First-principles data

PET-OMat-S (machine-learned potential) gives Au4PdIn2Sn (Pmm2) a unit cell volume (Z = 1) of 166.2 Å³.
r²SCAN+rVV10 gives Rb2HfO3 (Cmcm) a conventional cell volume of 454.3 Å³ and a number of atoms in the cell of 24.
r²SCAN predicts that ScTiN2 (I41/amd) has a unit-cell volume of 165.0 Å³ and a number of formula units Z of 4.
HSE gives AlGeTe₂ (R-3m, No. 166) a cell volume V (hexagonal axes, 12 atoms) of 303.0 Å³ and a volume per atom of 25.25 Å³.